Computed values

When C6H12N2O8S2 (space group P-1) is calculated with r2SCAN+rVV10, the energy above hull (E_hull) is 134 meV atom⁻¹, the atomization energy per atom is 4.45 eV/atom and the density is 1.80 g/cm³.
When the 155Gd Mössbauer spectrum of Gd4RhIn (space group F-43m) is calculated with DFT-r2SCAN, the mean IS (vs. SmPd3 source) is 0.12 mm/s.
When KTaO3/CaTiO3 on SrTiO3(001) is calculated with a dielectric-dependent hybrid+SOC, the VBO (first layer − the second layer) is -0.247 eV, the calculated band gap E_g of the first layer is 3.854 eV and the calculated band gap E_g of the second layer is 3.834 eV.
We ran DFT-r2SCAN on AgScSnSe3 (space group Cmcm) and found that its n(Ag 4d) per atom summed over filled states is 9.8, its centroid of the occupied Ag 4d PDOS (E_VBM = 0) is -4.15 eV, its n(Sc 3d) per atom summed over filled states is 1.6, its n(Sn 5s) per atom summed over filled states is 1.8, its centroid of the occupied Sn 5s PDOS (E_VBM = 0) is -6.16 eV and its n(Sn 5p) per atom summed over filled states is 1.9.
When HfZr2C2 (space group C2/c) is calculated with DFT-r2SCAN, the average Bader volume of Hf is 16.3 Å^3, the average Bader volume of Zr is 15.5 Å^3 and the average Bader volume of C is 15.0 Å^3.
When Mo3Ni (space group Pm-3n) is calculated with PET-OMat-S (machine-learned potential), the average volume per atom is 14.5 A^3/atom.
When SrRhRuO6 (space group P312) is calculated with DFT-r2SCAN, the Pugh's ratio B/G is 2.53, the v_l is 5.44 km/s, the v_t is 2.77 km/s, the average speed of sound is 3.10 km/s, the θ_D is 386 K and the amorphous limit of the lattice thermal conductivity is 1.1 W m⁻¹ K⁻¹.
When Pt2TiAl (space group Pmmn) is calculated with DFT-r2SCAN (remark: metallic, and in good metals electrons carry most of the heat), the Pugh's ratio B/G is 5.18, the v_l is 4.52 km/s, the v_t is 1.77 km/s, the average speed of sound is 2.01 km/s, the θ_D is 242 K and the amorphous limit of the lattice thermal conductivity is 0.74 W m⁻¹ K⁻¹.
When La2RhIr3Si4 (space group P-4m2) is calculated with DFT-r2SCAN, the plasma energy ħω_p is 4.07 eV, the square root of the mean-square Fermi velocity is 5.87 ×10⁵ m/s, the product of resistivity and mean free path is 18.6 ×10⁻¹⁶ Ω m², the lowest plasma frequency ω_p is 3.28 eV, the largest principal plasma frequency is 5.30 eV and the ρ × λ (best axis) is 11.7 ×10⁻¹⁶ Ω m².
We ran DFT-HSE06 on a missing S atom (v_S) in Sr2CuGaO3S (space group P4/nmm) (remark: further charges may be stable) and found that its (2+/0) transition level above the valence band is 0.51 eV and its (2+/0) transition level below the conduction band is 1.56 eV.
When BiSbS2Te (space group P2/m) is calculated with M05-2X, the calculated bandgap energy is 3.11 eV.
We ran r2SCAN+rVV10 on a film of Si(111) on GdNbO4(22-1) and found that its minimum interfacial distance is 1.70 angstrom.
We ran DFT-r2SCAN on Zn2Ti3O8 (space group C2/m) and found that its hole effective mass at 15° from the a axis is 1.3 m₀, its hole effective mass at 15 degrees from the direction perpendicular to the ab plane is 2.5 m₀ and its effective hole mass parallel to b is 6.0 m₀.
When Au7InGa3Rh3O14 (space group P-3) is calculated with DFT-r2SCAN, the κ_L along the highest-κ direction at 300 K (r2SCAN, BTE) is 17.42 W m⁻¹ K⁻¹ and the fraction of bulk lattice thermal conductivity retained at a grain size of 50 nm at 300 K (r2SCAN) is 42 %.
When TbErNCl3 (space group C2/m) is calculated with r2SCAN+rVV10 shifted to the HSE06 gap, the RI (long-wavelength limit) is 2.00, the high-frequency dielectric constant ε_∞ is 3.98, the 589 nm refractive index is 2.05, the zero-frequency electronic birefringence Δn(0) is 0.059, the birefringence at a wavelength of 589 nm is 0.067 and the V-number is 28.
When Cd(O2)Cl2 (space group C2/m) is calculated with r2SCAN+rVV10, the effective hole mass parallel to b is 11 m₀ and the a-axis hole mass m_h,a is 39 m₀.
We ran DFT-r2SCAN on HoCuSi (space group P63/mmc) and found that its density of states at the Fermi level is 0.36 per eV per atom.
When Mg on Sc's site in cubic Sc2O3 (space group Ia-3) (site 24d at 0.29 0 0.25, in the growth that favours it most) is calculated with r2SCAN with HSE06 band edges, the formation energy E_f of the defect with charge +1 for a Fermi level at the top of the valence band is 1.04 eV, the formation energy E_f of the defect with charge 0 for a Fermi level at the top of the valence band is 1.75 eV and the formation energy E_f of the defect with charge -1 for a Fermi level at the top of the valence band is 2.82 eV.
We ran DFT-r2SCAN on La2RhPd (space group P2_1/m) and found that its elastic modulus c46 is 4.1 GPa.
When BaPt4Sn2 (space group I4/mcm) is calculated with DFT-r2SCAN, the 400–700 nm absorption cross section per volume of a sphere in water in the small-particle limit is 19 μm²/μm³ and the 700–1350 nm absorption cross section per volume of a sphere in water in the small-particle limit is 7.7 μm²/μm³.
When a-Si0.91Sr0.09O1.91 is calculated with r2SCAN with HSE06's shift (remark: a learned potential made the glass), the calculated optical band gap E_g from the Tauc plot is 7.18 eV and the n (λ = 633 nm) is 1.499.
We ran DFT-r2SCAN on the (001) surface of GaAlO3 (space group Pna2_1) (terminated by Al over O and, on the other side, terminated by Ga over O) and found that its average surface formation energy is 1.89 J/m² and its directionally averaged mean tensile surface stress f is -3.7 N/m.
When Zr9Re4B (space group P6_3/mmc) is calculated with DFT-r2SCAN, the density is 9.67 g/cm³, the ΔE vs. competing phases is 12 meV atom⁻¹, the atomization energy per atom is 6.56 eV/atom and the DOS(E_F) is 0.67 per eV per atom.
We ran r2SCAN+U on Fe2VO5 (space group C2/c) and found that its largest local moment is 3.96 Bohr magnetons, its magnetization is 0.00 T and its energy gain of the FM state over the most stable alternative spin configuration is -71.3 meV per magnetic atom.
When Na2SbO3F (space group I4mm) is calculated with DFT-PBEsol (remark: without LO-TO splitting), the highest phonon wavenumber at q = 0 (without LO–TO splitting) is 733 cm⁻¹.
We ran DFT-r2SCAN on LuSF (space group R-3m) and found that its per-axis rms displacement of Lu atoms from equilibrium at 298 K is 0.080 angstrom, its per-axis rms displacement of S atoms from equilibrium at 298 K is 0.085 angstrom and its per-axis rms displacement of F atoms from equilibrium at 298 K is 0.105 angstrom.
When RbHgF3 (space group P63cm) is calculated with DFT-HSE06, the net magnetic moment μ is 0.00 μB per atom.
When Nd2GeO5 (space group P2_1/c) is calculated with DFT-r2SCAN, the conduction-band effective mass is 0.48 m₀.
When Na2MnSnS4 (space group I-4) is calculated with DFT-HSE06, the largest single-site spin moment (m_max) is 4.389 Bohr magnetons and the median ħω of optical transitions is 7.117 eV.
We ran r2SCAN+rVV10 on a film of Nd2O2Te(103) on cubic CdSe(110) and found that its work of separation is 0.756 J/m², its minimum interfacial distance is 2.28 angstrom and its dipole potential step across the interface is -1.03 eV.
When Ba3PbO4 (space group Cmmm) is calculated with DFT-PBEsol, the bulk modulus K is 83 GPa.
When Ba2YGaTe5 (space group Cmc2_1) is calculated with r2SCAN+SOC (remark: The undoped crystal's own electrons and holes change the coefficient by 10 μV/K or more up to 10¹⁸ per cm³ at 600 K and up to 10¹⁹ at 900 K, and the second set's often at heavier doping and lower temperature too. Those values, of which some even have their sign reversed, hang on the gap, and on giving electrons and holes the same relaxation time. r2SCAN usually makes a gap too narrow. HSE06 gives these bands a gap of 0.82 eV), the intrinsic c-axis thermopower at 300 K is -545 uV/K, the intrinsic c-axis thermopower at 600 K is -259 uV/K and the intrinsic c-axis thermopower at 900 K is -173 uV/K.